Computed values

crystal & symmetry & system & method & remark & result \\
\hline
KSi$_2$P$_3$ & C2/c & - & r2SCAN & - & conduction-band density-of-states effective mass 0.69 m_e; effective conduction band density of states (300 K) 1.4e+19 per cm³; energy separation to the next conduction band 0.00 eV; hole mass 1.8 m_e; effective hole mass for density of states calculations 6.5 m_e; effective density of states for holes at T = 300 K 4.2e+20 per cm³ \\
Im-3m Fe(110) on Pm-3m KMgF3(100), fit 3 & - & - & r2SCAN+rVV10 & - & shortest interatomic distance across the interface 2.72 angstrom; interface dipole Δ 1.08 eV \\
Zn$_2$GeSiAs$_4$ & I$\bar{4}$ & conduction electrons & HSE06 + spin-orbit coupling & - & maximum PF/τ at 300 K with a Seebeck coefficient of at least 100 μV/K in magnitude 4.7 ×10¹⁰ W/(m K² s); maximum PF/τ at 600 K with a Seebeck coefficient of at least 100 μV/K in magnitude 26 ×10¹⁰ W/(m K² s) \\
AgSnBi & F$\bar{4}$3m & neutral antisite Sn on the Ag sublattice, calculated in a cell of 24 atoms & r2SCAN & - & average displacement of first-nearest-neighbor atoms away from the defect site 0.121 angstrom; largest displacement magnitude among host-lattice atoms 0.151 angstrom \\
Ag$_3$RhCu$_6$ & Pm & - & PET-OMat-S (machine-learned potential) & - & formation enthalpy 0.1 eV atom⁻¹ \\
Tl$_3$InBr$_4$ & I4/mmm & - & r2SCAN+rVV10 & - & V$_{zz}$(In) 0.052 ×10²¹ V/m²; asymmetry parameter η of the In EFG tensor 0.00; magnitude of the In quadrupole coupling constant 0.974 MHz; position of the highest-frequency peak in the indium NQR spectrum 0.162 MHz \\
AgPbSeI & R3m & - & r2SCAN & - & lowest zone-center optical phonon frequency (negative if imaginary) 46.02 cm-1 \\
3R-indium monoselenide & - & - & r2SCAN + spin-orbit coupling & The undoped crystal's own electrons and holes change the coefficient by 10 μV/K or more up to 10¹⁸ per cm³ at 900 K, and the second set's often at heavier doping and lower temperature too. Those values hang on the gap, and on giving electrons and holes the same relaxation time. r2SCAN usually makes a gap too narrow. HSE06 gives these bands a gap of 1.13 eV & a-axis Seebeck coefficient α$_a$ (undoped, T = 600 K) -611 μV K⁻¹; a-axis Seebeck coefficient α$_a$ (undoped, T = 900 K) -419 μV K⁻¹; Seebeck coefficient S$_c$ of the undoped material at 600 K -20 μV K⁻¹ \\